Calculated properties

## AlCs<sub>2</sub>RbSb<sub>2</sub> (space group #72)
r²SCAN+rVV10 results
C11: 18.7 GPa
C12: 8.7 GPa
C13: 5.6 GPa
C22: 28.7 GPa
C23: 9.9 GPa
C33: 37.9 GPa

## Cu<sub>5</sub>Nd<sub>5</sub>O<sub>13</sub> (space group #10)
r²SCAN results
C44: 76.1 GPa
C55: 61.0 GPa
C66: 76.1 GPa
C15: -15.2 GPa
C25: 0.2 GPa
C35: 15.9 GPa

## AgRh<sub>2</sub>Te<sub>4</sub> (space group #227)
r²SCAN+rVV10 results
C11: 105 GPa
C12: 68.0 GPa
C44: 17.5 GPa

## CFeO<sub>7</sub>S (space group #2)
r²SCAN+U+rVV10 results
C24: -1.6 GPa
C25: -0.7 GPa
C26: -8.8 GPa
C34: 3.2 GPa
C35: 0.6 GPa
C36: 0.1 GPa

## CuMn<sub>2</sub>O<sub>5</sub> (space group #9)
r²SCAN+U results
C11: 252 GPa
C12: 133 GPa
C13: 154 GPa
C22: 343 GPa
C23: 116 GPa
C33: 317 GPa

## GaSb<sub>3</sub>Sr<sub>3</sub> (space group #14)
r²SCAN+rVV10 results
C46: 3.2 GPa

## Au<sub>5</sub>Mn<sub>2</sub> (space group #12)
r²SCAN results
C11: 174 GPa
C12: 126 GPa
C13: 108 GPa
C22: 166 GPa
C23: 125 GPa
C33: 178 GPa

## LaNRuSi (space group #129)
r²SCAN results
C11: 217 GPa
C12: 101 GPa
C13: 137 GPa
C33: 276 GPa
C44: 78.0 GPa
C66: 75.4 GPa

## O<sub>6</sub>Se<sub>2</sub>SrZn (space group #14)
r²SCAN results
C11: 46.2 GPa
C12: 19.5 GPa
C13: 15.0 GPa
C22: 50.7 GPa
C23: 31.7 GPa
C33: 76.6 GPa

## B<sub>3</sub>MoZr (space group #63)
r²SCAN results
C11: 448 GPa
C12: 180 GPa
C13: 153 GPa
C22: 568 GPa
C23: 101 GPa
C33: 586 GPa

## PdTa<sub>8</sub> (space group #139)
r²SCAN results
C11: 304 GPa
C12: 161 GPa
C13: 164 GPa
C33: 290 GPa
C44: 81.3 GPa
C66: 87.4 GPa

## Ba5Pt2O9(O2) (space group C2/c)
r²SCAN results
C46: 2.2 GPa

## Ag<sub>3</sub>CaO<sub>4</sub> (space group #223)
r²SCAN results
C11: 200 GPa
C12: 104 GPa
C44: 17.2 GPa

## Ge<sub>4</sub>PtRh<sub>2</sub> (space group #12)
r²SCAN results
C11: 317 GPa
C12: 109 GPa
C13: 102 GPa
C22: 144 GPa
C23: 118 GPa
C33: 234 GPa

## BaCuO<sub>7</sub>P<sub>2</sub> (space group #2)
r²SCAN results
C11: 224 GPa
C12: 34.5 GPa
C13: 51.2 GPa
C22: 71.0 GPa
C23: 27.8 GPa
C33: 144 GPa

## Ba2Ni2Cu (space group R-3m)
r²SCAN+rVV10 results
C11: 92.8 GPa
C12: 31.1 GPa
C13: 2.9 GPa
C33: 36.1 GPa
C44: -0.7 GPa
C14: -0.3 GPa